GaAs (space group R-3m) | r²SCAN | cell volume V (hexagonal axes): 277.0 Å³ | number of atoms in the cell: 12 | volume per atom: 23.09 Å³